Computed values

As measured, Sb (R-3m) has a standard entropy of 46 J/(mol K) (trigonal, 298 K). rhombohedral antimony (Sb) was studied in r²SCAN+rVV10, where its vibrational entropy at 50 K equals 8.0 J/(mol K), its vibrational entropy at 100 K equals 20.0 J/(mol K), its vibrational entropy at 200 K equals 35.5 J/(mol K), its vibrational entropy at 298 K equals 45.1 J/(mol K), its vibrational entropy at 600 K equals 62.4 J/(mol K) and its vibrational entropy at 1000 K equals 75.1 J/(mol K).

Within r2SCAN, SrAsF5 in No. 57 is found to have a vibrational entropy at 50 K of 21.7 J/(mol K), a vibrational entropy at 100 K of 64.4 J/(mol K), a vibrational entropy at 200 K of 140.0 J/(mol K), a vibrational entropy at 298 K of 197.4 J/(mol K), a vibrational entropy at 600 K of 310.8 J/(mol K) and a vibrational entropy at 1000 K of 397.6 J/(mol K).

Within r2SCAN, La3Sc5O12 in No. 230 is found to have a vibrational entropy at 50 K of 24 J/(mol K), a vibrational entropy at 100 K of 96 J/(mol K), a vibrational entropy at 200 K of 266 J/(mol K), a vibrational entropy at 298 K of 410 J/(mol K), a vibrational entropy at 600 K of 716 J/(mol K) and a vibrational entropy at 1000 K of 962 J/(mol K).

When VB (Cmcm) is measured, the standard entropy is 28 J/(mol K) (298 K). Within r2SCAN, CrB-type vanadium monoboride (VB) is found to have a vibrational entropy at 50 K of 0.2 J/(mol K), a vibrational entropy at 100 K of 2.2 J/(mol K), a vibrational entropy at 200 K of 12.0 J/(mol K), a vibrational entropy at 298 K of 23.0 J/(mol K), a vibrational entropy at 600 K of 50.4 J/(mol K) and a vibrational entropy at 1000 K of 74.0 J/(mol K).

GeSiSe3 in No. 162 was studied in r²SCAN+rVV10, where its vibrational entropy at 50 K equals 24.5 J/(mol K), its vibrational entropy at 100 K equals 69.0 J/(mol K), its vibrational entropy at 200 K equals 134.5 J/(mol K), its vibrational entropy at 298 K equals 179.0 J/(mol K), its vibrational entropy at 600 K equals 262.0 J/(mol K) and its vibrational entropy at 1000 K equals 325.0 J/(mol K).

Within r²SCAN+U, MnIn2F6 in No. 2 is found to have a vibrational entropy at 50 K of 25.2 J/(mol K), a vibrational entropy at 100 K of 79.2 J/(mol K), a vibrational entropy at 200 K of 180.9 J/(mol K), a vibrational entropy at 298 K of 256.5 J/(mol K), a vibrational entropy at 600 K of 404.1 J/(mol K) and a vibrational entropy at 1000 K of 516.6 J/(mol K).

Sr2BiScO6 in P21/c was studied in r2SCAN, where its vibrational entropy at 50 K equals 17 J/(mol K), its vibrational entropy at 100 K equals 63 J/(mol K), its vibrational entropy at 200 K equals 157 J/(mol K), its vibrational entropy at 298 K equals 233 J/(mol K), its vibrational entropy at 600 K equals 389 J/(mol K) and its vibrational entropy at 1000 K equals 512 J/(mol K).

CsCl-type LiAg in Pm-3m was studied in r2SCAN, where its vibrational entropy at 50 K equals 13.8 J/(mol K), its vibrational entropy at 100 K equals 29.6 J/(mol K), its vibrational entropy at 200 K equals 53.4 J/(mol K), its vibrational entropy at 298 K equals 70.4 J/(mol K), its vibrational entropy at 600 K equals 103.4 J/(mol K) and its vibrational entropy at 1000 K equals 128.4 J/(mol K).

Within r2SCAN, ordered W0.25Mo0.75 in No. 225 is found to have a vibrational entropy at 50 K of 1.4 J/(mol K), a vibrational entropy at 100 K of 7.6 J/(mol K), a vibrational entropy at 200 K of 20.1 J/(mol K), a vibrational entropy at 298 K of 29.0 J/(mol K), a vibrational entropy at 600 K of 45.8 J/(mol K) and a vibrational entropy at 1000 K of 58.4 J/(mol K).

Within r²SCAN+rVV10, BaErAgSe3 in Cmcm is found to have a vibrational entropy at 50 K of 42.0 J/(mol K), a vibrational entropy at 100 K of 109.2 J/(mol K), a vibrational entropy at 200 K of 200.4 J/(mol K), a vibrational entropy at 298 K of 257.4 J/(mol K), a vibrational entropy at 600 K of 360.6 J/(mol K) and a vibrational entropy at 1000 K of 436.2 J/(mol K).

V3GaN in Cmcm was studied in r2SCAN, where its vibrational entropy at 50 K equals 5.5 J/(mol K), its vibrational entropy at 100 K equals 25.5 J/(mol K), its vibrational entropy at 200 K equals 72.5 J/(mol K), its vibrational entropy at 298 K equals 110.5 J/(mol K), its vibrational entropy at 600 K equals 188.5 J/(mol K) and its vibrational entropy at 1000 K equals 250.5 J/(mol K).

KPb2(CO3)2F in No. 194 was studied in r²SCAN+rVV10, where its vibrational entropy at 50 K equals 44 J/(mol K), its vibrational entropy at 100 K equals 118 J/(mol K), its vibrational entropy at 200 K equals 232 J/(mol K), its vibrational entropy at 298 K equals 311 J/(mol K), its vibrational entropy at 600 K equals 476 J/(mol K) and its vibrational entropy at 1000 K equals 614 J/(mol K).

Within r2SCAN, La2MnZrS6 in No. 14 is found to have a vibrational entropy at 50 K of 35 J/(mol K), a vibrational entropy at 100 K of 108 J/(mol K), a vibrational entropy at 200 K of 235 J/(mol K), a vibrational entropy at 298 K of 324 J/(mol K), a vibrational entropy at 600 K of 492 J/(mol K) and a vibrational entropy at 1000 K of 618 J/(mol K).

Within r2SCAN, BaSrMg2F8 in I-4 is found to have a vibrational entropy at 50 K of 35 J/(mol K), a vibrational entropy at 100 K of 106 J/(mol K), a vibrational entropy at 200 K of 235 J/(mol K), a vibrational entropy at 298 K of 332 J/(mol K), a vibrational entropy at 600 K of 524 J/(mol K) and a vibrational entropy at 1000 K of 673 J/(mol K).

Within r²SCAN+rVV10, AlGeS in R-3m is found to have a vibrational entropy at 50 K of 7.8 J/(mol K), a vibrational entropy at 100 K of 23.4 J/(mol K), a vibrational entropy at 200 K of 54.9 J/(mol K), a vibrational entropy at 298 K of 79.5 J/(mol K), a vibrational entropy at 600 K of 128.1 J/(mol K) and a vibrational entropy at 1000 K of 165.6 J/(mol K).

Within r²SCAN+rVV10, C20H20CoN2O8 in P-1 is found to have a vibrational entropy at 50 K of 51 J/(mol K), a vibrational entropy at 100 K of 143 J/(mol K), a vibrational entropy at 200 K of 321 J/(mol K), a vibrational entropy at 298 K of 484 J/(mol K), a vibrational entropy at 600 K of 933 J/(mol K) and a vibrational entropy at 1000 K of 1392 J/(mol K).

La3MnGaS7 in No. 173 was studied in r2SCAN, where its vibrational entropy at 50 K equals 41 J/(mol K), its vibrational entropy at 100 K equals 127 J/(mol K), its vibrational entropy at 200 K equals 278 J/(mol K), its vibrational entropy at 298 K equals 385 J/(mol K), its vibrational entropy at 600 K equals 586 J/(mol K) and its vibrational entropy at 1000 K equals 737 J/(mol K).

Within r²SCAN+rVV10, ordered CdTe0.25S0.75 in No. 160 is found to have a vibrational entropy at 50 K of 15.4 J/(mol K), a vibrational entropy at 100 K of 33.6 J/(mol K), a vibrational entropy at 200 K of 60.6 J/(mol K), a vibrational entropy at 298 K of 78.8 J/(mol K), a vibrational entropy at 600 K of 112.6 J/(mol K) and a vibrational entropy at 1000 K of 137.8 J/(mol K).

C7H6N2S in P21/m was studied in r²SCAN+rVV10, where its vibrational entropy at 50 K equals 24 J/(mol K), its vibrational entropy at 100 K equals 54 J/(mol K), its vibrational entropy at 200 K equals 109 J/(mol K), its vibrational entropy at 298 K equals 157 J/(mol K), its vibrational entropy at 600 K equals 294 J/(mol K) and its vibrational entropy at 1000 K equals 438 J/(mol K).

Within r²SCAN+rVV10, Ca5Sb2Te2 in No. 64 is found to have a vibrational entropy at 50 K of 49.5 J/(mol K), a vibrational entropy at 100 K of 141.3 J/(mol K), a vibrational entropy at 200 K of 273.6 J/(mol K), a vibrational entropy at 298 K of 358.2 J/(mol K), a vibrational entropy at 600 K of 512.1 J/(mol K) and a vibrational entropy at 1000 K of 625.5 J/(mol K).

Cs2SrV4O12 in No. 123 was studied in r2SCAN, where its vibrational entropy at 50 K equals 70 J/(mol K), its vibrational entropy at 100 K equals 180 J/(mol K), its vibrational entropy at 200 K equals 357 J/(mol K), its vibrational entropy at 298 K equals 490 J/(mol K), its vibrational entropy at 600 K equals 770 J/(mol K) and its vibrational entropy at 1000 K equals 998 J/(mol K).

Cr4SnS8 in No. 216 was studied in r2SCAN, where its vibrational entropy at 50 K equals 21 J/(mol K), its vibrational entropy at 100 K equals 82 J/(mol K), its vibrational entropy at 200 K equals 218 J/(mol K), its vibrational entropy at 298 K equals 325 J/(mol K), its vibrational entropy at 600 K equals 537 J/(mol K) and its vibrational entropy at 1000 K equals 699 J/(mol K).

Within r²SCAN+rVV10, In2Ga3As3S3 in No. 25 is found to have a vibrational entropy at 50 K of 52 J/(mol K), a vibrational entropy at 100 K of 133 J/(mol K), a vibrational entropy at 200 K of 270 J/(mol K), a vibrational entropy at 298 K of 366 J/(mol K), a vibrational entropy at 600 K of 550 J/(mol K) and a vibrational entropy at 1000 K of 689 J/(mol K).

CaFeAsF in No. 129 was studied in r2SCAN, where its vibrational entropy at 50 K equals 8.0 J/(mol K), its vibrational entropy at 100 K equals 32.4 J/(mol K), its vibrational entropy at 200 K equals 80.0 J/(mol K), its vibrational entropy at 298 K equals 115.2 J/(mol K), its vibrational entropy at 600 K equals 181.6 J/(mol K) and its vibrational entropy at 1000 K equals 232.0 J/(mol K).

anti-K2NiF4-type Ca4P2O was studied in r2SCAN, where its vibrational entropy at 50 K equals 15.4 J/(mol K), its vibrational entropy at 100 K equals 60.2 J/(mol K), its vibrational entropy at 200 K equals 142.8 J/(mol K), its vibrational entropy at 298 K equals 202.3 J/(mol K), its vibrational entropy at 600 K equals 317.8 J/(mol K) and its vibrational entropy at 1000 K equals 405.3 J/(mol K).

La2SiO5 in P21/c was studied in r2SCAN, where its vibrational entropy at 50 K equals 13.6 J/(mol K), its vibrational entropy at 100 K equals 47.2 J/(mol K), its vibrational entropy at 200 K equals 113.6 J/(mol K), its vibrational entropy at 298 K equals 168.0 J/(mol K), its vibrational entropy at 600 K equals 284.8 J/(mol K) and its vibrational entropy at 1000 K equals 381.6 J/(mol K).

Co3TeO8 in P63mc was studied in r²SCAN+U, where its vibrational entropy at 50 K equals 5 J/(mol K), its vibrational entropy at 100 K equals 25 J/(mol K), its vibrational entropy at 200 K equals 89 J/(mol K), its vibrational entropy at 298 K equals 158 J/(mol K), its vibrational entropy at 600 K equals 326 J/(mol K) and its vibrational entropy at 1000 K equals 469 J/(mol K).

In the lab, ZnTe (F-43m) shows a standard entropy of 78.2 J/(mol K) (298 K). Within r²SCAN+rVV10, hexagonal zinc telluride (ZnTe) in No. 186 is found to have a vibrational entropy at 50 K of 13.2 J/(mol K), a vibrational entropy at 100 K of 33.2 J/(mol K), a vibrational entropy at 200 K of 62.4 J/(mol K), a vibrational entropy at 298 K of 81.4 J/(mol K), a vibrational entropy at 600 K of 115.4 J/(mol K) and a vibrational entropy at 1000 K of 140.8 J/(mol K).

Within r2SCAN, BaAgF4 in I4/mcm is found to have a vibrational entropy at 50 K of 27.6 J/(mol K), a vibrational entropy at 100 K of 72.0 J/(mol K), a vibrational entropy at 200 K of 144.6 J/(mol K), a vibrational entropy at 298 K of 196.2 J/(mol K), a vibrational entropy at 600 K of 295.8 J/(mol K) and a vibrational entropy at 1000 K of 370.8 J/(mol K).

Within r²SCAN+rVV10, Ba2N2I in No. 15 is found to have a vibrational entropy at 50 K of 30.0 J/(mol K), a vibrational entropy at 100 K of 73.5 J/(mol K), a vibrational entropy at 200 K of 134.5 J/(mol K), a vibrational entropy at 298 K of 176.0 J/(mol K), a vibrational entropy at 600 K of 256.0 J/(mol K) and a vibrational entropy at 1000 K of 317.5 J/(mol K).

CaHfV2O8 in No. 119 was studied in r2SCAN, where its vibrational entropy at 50 K equals 12 J/(mol K), its vibrational entropy at 100 K equals 53 J/(mol K), its vibrational entropy at 200 K equals 146 J/(mol K), its vibrational entropy at 298 K equals 226 J/(mol K), its vibrational entropy at 600 K equals 398 J/(mol K) and its vibrational entropy at 1000 K equals 542 J/(mol K).

Cr3SnN in P-4m2 was studied in r2SCAN, where its vibrational entropy at 50 K equals 12.0 J/(mol K), its vibrational entropy at 100 K equals 43.5 J/(mol K), its vibrational entropy at 200 K equals 100.0 J/(mol K), its vibrational entropy at 298 K equals 141.5 J/(mol K), its vibrational entropy at 600 K equals 222.5 J/(mol K) and its vibrational entropy at 1000 K equals 284.5 J/(mol K).